## CaLa2B10O19 (C2)
DFT (r2SCAN) results
remark: signs depend on the cell's orientation
d14 coefficient: 9.6 pC/N
d16 coefficient: -1.6 pC/N
d21 coefficient: -0.7 pC/N
d22 coefficient: -1.0 pC/N
d23 coefficient: -0.7 pC/N
d25 coefficient: 2.2 pC/N